Simulation summary

## trigonal Hf$_{3}$AsN$_{3}$ (space group P$\bar{3}$1m)
r²SCAN results
magnetic moment per formula unit: 0.00 μB

## α-Sr3(PO4)2 (space group R-3m)
HSE results
magnetic moment per formula unit: 0.00 μB

## tetragonal Cs$_{2}$BeMn$_{2}$Te$_{4}$ (space group P4$_{2}$/nnm)
r²SCAN+rVV10 results
magnetic moment per formula unit: 0.00 μB

## alpha-TiPd
rev-vdW-DF2 results
magnetic moment per formula unit: 0.00 μB

## monoclinic SrY$_{3}$HfN$_{5}$ (space group P2$_{1}$/m)
r²SCAN results
magnetic moment per formula unit: 0.00 μB

## tetragonal Ti$_{2}$Ir$_{2}$Co$_{2}$ZnGa (space group P$\bar{4}$m2)
r²SCAN+SOC results
remark: other calculations of this phase find no net moment
magnetic moment per formula unit: 1.21 μB

## Li3Al2 (space group R-3m)
r²SCAN results
magnetic moment per formula unit: 0.00 μB

## hexagonal LaIr$_{3}$Ge$_{2}$ (space group P6/mmm)
r²SCAN+rVV10 results
magnetic moment per formula unit: 0.00 μB

## cubic Ag$_{2}$RuO$_{4}$ (space group Fd$\bar{3}$m)
r²SCAN results
magnetic moment per formula unit: 0.00 μB

## orthorhombic SrPdFeAs$_{2}$ (space group F222)
r²SCAN results
magnetic moment per formula unit: 0.00 μB

## Ti3Co5Al2 (space group P4/mmm)
WC results
remark: another spin order may be lower
magnetic moment per formula unit: 1.75 μB

## rhombohedral EuMoF$_{6}$ (space group R$\bar{3}$)
r²SCAN+U results
magnetic moment per formula unit: 9.00 μB

## cubic HfMnRhFe (space group F$\bar{4}$3m)
r²SCAN results
remark: another spin order may be lower
magnetic moment per formula unit: 5.42 μB

## orthorhombic NaCuHfSe$_{2}$S (space group Cmcm)
r²SCAN results
magnetic moment per formula unit: 0.00 μB

## hexagonal CsKBi$_{4}$ (space group P$\bar{6}$m2)
r²SCAN results
magnetic moment per formula unit: 0.00 μB

## triclinic FeN$_{4}$ (space group P$\bar{1}$)
r²SCAN results
magnetic moment per formula unit: 0.00 μB

## rhombohedral LiRhF$_{6}$ (space group R$\bar{3}$)
r²SCAN results
remark: other calculations of this phase find no net moment
magnetic moment per formula unit: 2.0 μB

## RbHgCl2 (space group Cmmm)
r²SCAN+rVV10 results
magnetic moment per formula unit: 0.00 μB

## hexagonal PuFe$_{3}$B$_{2}$ (space group P6/mmm)
PBEsol+SOC results
remark: doubtful
magnetic moment per formula unit: 0.04 μB

## CsNiAsO4 (space group R-3)
r²SCAN+U results
magnetic moment per formula unit: 0.00 μB

## monoclinic CaYCrTcO$_{6}$ (space group P2$_{1}$)
r²SCAN+U results
magnetic moment per formula unit: 0.00 μB

## hexagonal LuEu$_{2}$Ni$_{7}$C$_{2}$ (space group P6$_{3}$/mmc)
PBE+U results
remark: another spin order may be lower
magnetic moment per formula unit: 14.20 μB

## LiGaMo2O8 (space group P-1)
r²SCAN results
magnetic moment per formula unit: 0.00 μB

## BaLuInTe4 (space group Pmc21)
r²SCAN+rVV10 results
magnetic moment per formula unit: 0.00 μB